crystal	space group	system	functional	calculated band gap [eV]	observed
trigonal SnSeTe	P-3m1, no. 164	using the PtSeTe cell parameters	MGGAC	0.00	-
CsPOS2	Immm	-	r2SCAN+rVV10	3.37	-
Al$_3$Au$_2$NiZrSc$_2$	-	film, in (010) orientation,, thickness ≈ 12 Å, indexed as {10-10} in the underlying hexagonal cell, Hg substituted for the outermost Au	HSE12s	0.00	-
rhombohedral tin(IV) sulfide (SnS$_2$)	R-3m, no. 166	-	r2SCAN+D3(BJ)	1.40	SnS2 (P-3m1): band gap 2.28 eV (single crystal, 300 K, indirect, XPS and IPES)
Ge2Te3	C2/m	-	r2SCAN+D4	0.85	-
monoclinic Zr$_3$Sc$_2$CaN$_6$	C2/m, no. 12	-	HSE	0.00	-
tetragonal NaCs$_2$BrF$_6$	I4/mmm, no. 139	-	HSE	4.69	-
stannite Cu2CdSiTe4	I-42m	-	revPBE0	1.97	-
tetragonal Zn$_2$Rh$_2$Y	P4/mbm, no. 127	(100) surface plane, thickness t = 18.0 Å	r2SCAN+D3(BJ)	0.00	-
orthorhombic NaRb$_2$GeBr$_5$	Cmc2$_1$, no. 36	-	HSE	2.99	-
trigonal InPd$_2$Te$_3$	P-3m1, no. 164	-	HSE	0.00	-
Mo2WTaP4	P3m1, No. 156	(11-20)-oriented surface, 4.8 Å thick film	HSE	0.00	-
trigonal Bi$_2$CN$_2$O$_2$	P-3m1, no. 164	-	HSE	2.97	-
wolframite-type iron orthoniobate	-	-	r2SCAN+U	2.59	optical gap 2.04 eV (monoclinic, powder, diffuse reflectance)
monoclinic MoYSe$_3$	C2/m, no. 12	-	r2SCAN+rVV10	0.71	-
tetragonal PbSiO$_4$	I-4, no. 82	-	HSE	3.46	-
AlCr$_2$Ti$_2$C$_3$ MAX phase	-	-	r²SCAN	0.00	-
orthorhombic InScYN$_3$	Imm2, no. 44	biaxially strained by -1.5% in the (001) plane	r²SCAN	1.51	-
triclinic InCsBr$_3$	P-1, no. 2	(010) surface plane, thickness t = 15.0 Å	HISS	4.12	-
tetragonal TiLi$_8$P$_4$	P4$_2$mc, no. 105	-	DD-RSH-CAM	1.94	-
alpha-AgSO4	C2/c	-	HSE	1.90	-
FrNO2	P3121	-	HSE	4.25	-
CeAc2NiO6	C2/m	-	HSE	3.50	-
monoclinic K$_5$H$_3$F$_2$	C2/m, no. 12	(010) surface plane, thickness t = 7.7 Å	HSE	3.34	-